Simulation summary

r2SCAN predicts that W2CuTmO8 (space group P2/c) (300 K) has a median free path (heat carriers) of 4.6 nm, a median speed (heat carriers) of 1.9 km/s and a median lifetime (heat carriers) of 2.9 ps. r2SCAN with HSE06 band edges gives Cu(i) in Cu3Y3Sb4 (space group I-43d) (under the most favorable growth conditions for the defect) a formation energy with Fermi level in mid gap of 1.24 eV. r2SCAN predicts that Cr2WV2 (space group Cmcm) has a field gradient Vzz (W) of 2.29 ×10²¹ V/m² and a field gradient's asymmetry (W) of 0.68. PBEsol+SOC gives MnMgSe2 (space group P4/nmm) (4/4 superlattice) (remark: not the ground state) a density of states within about 0.4 eV of the Fermi level of 0.218 states/eV per atom, a largest spin moment on one atom of 4.292 μB and a largest orbital moment on one atom, in size of 0.015 μB. r2SCAN gives Nb2MoMn (space group Fm-3m) a reflectance (450 nm) of 60 %, a reflectance (550 nm) of 59 %, a reflectance (633 nm) of 56 % and a reflectance (650 nm) of 55 %. MACE-MPA-0 (machine-learned potential) predicts that TiHf4N4 (space group I4/m) has a formation energy of -1.7 eV per atom. r2SCAN gives Ir3La(01-12) surface (space group R-3m) (outermost layer 3 Ir, subsurface La) a tensile surface stress averaged over directions of 3.1 N/m. r2SCAN predicts that Cu2ZnInS4 (space group I-42m) has a formation energy of -0.6 eV per atom. r2SCAN gives Au3Pd (space group Pmmn) a plasma frequency of 6.54 eV, a rms Fermi velocity of 9.86 ×10⁵ m/s, a resistivity times mean free path of 11.6 ×10⁻¹⁶ Ω m², a lowest plasma frequency of 6.32 eV, a highest plasma frequency of 6.81 eV and a resistivity times mean free path along best axis of 11.0 ×10⁻¹⁶ Ω m². r2SCAN+rVV10 gives TiBa2S4 (space group Pnma) a bulk over shear modulus of 2.33, a longitudinal sound speed of 3.94 km/s, a transverse sound speed of 2.06 km/s, a mean sound speed of 2.30 km/s, a Debye temperature of 228 K and a minimum lattice thermal conductivity of 0.49 W/(m K). HSE06 predicts that CuPbAsO4 (space group P-1) has a computed least direct gap of 3.41 eV, a computed band gap with spin-orbit coupling of 3.07 eV and a computed least direct gap with spin-orbit coupling of 3.19 eV. r2SCAN+rVV10 predicts that amorphous Sn80Si12W8 oxide (remark: a learned potential made the glass) has a mean Born charge (O) of -2.02 e, a mean Born charge (Si) of 3.47 e, a mean Born charge (Sn) of 4.21 e and a mean Born charge (W) of 5.30 e. r2SCAN predicts that MgRb6F8 (space group Fm-3m) has an electron density of states mass of 0.66 m_e, an effective density of conduction states at 300 K of 1.3e+19 per cm³, a distance to the next conduction band of 2.52 eV, a hole mass of 5.7 m_e, a hole density of states mass of 17 m_e and an effective density of valence states at 300 K of 1.8e+21 per cm³. r2SCAN shifted to the HSE06 gap predicts that Zr3Y4O12 (space group P-1) has an onset of direct absorption at 1 per μm of 6.01 eV, a computed onset above band gap of 0.18 eV, an onset of direct absorption at 10 per μm of 6.34 eV, a direct absorption at 589 nm of 0.00 per μm and an efficiency of an ideal solar cell 0.5 μm thick by direct absorption of 0.0 %. r2SCAN gives Ir2Ru3V3 (space group Pmmm) an electrons per atom (filled shells, V 3d) of 3.8, a band centre from the Fermi level (filled shells, V 3d) of -2.21 eV, an electrons per atom (filled shells, Ru 4d) of 7.3, a band centre from the Fermi level (filled shells, Ru 4d) of -2.97 eV, an electrons per atom (filled shells, Ir 5d) of 7.9 and a band centre from the Fermi level (filled shells, Ir 5d) of -3.53 eV. HSE06 predicts that Cu3V2O11(001) surface (space group C2/m) (outermost layer half a layer of O, subsurface O, 3 Cu, O, O, 2 O, V and O, from the bulk band edges) has a surface electron affinity of 6.0 eV.